DFT results

Mn2CoGa (Imm2)
functional: r2SCAN
Drude plasma energy ħΩ_p: 2.08 eV
Fermi velocity vF (rms): 2.87 ×10⁵ m/s
product of electrical resistivity ρ and carrier mean free path λ: 35.2 ×10⁻¹⁶ Ω m²
min. plasma freq.: 0.91 eV
largest principal plasma frequency: 2.95 eV
figure of merit ρλ along the optimal transport axis: 19.2 ×10⁻¹⁶ Ω m²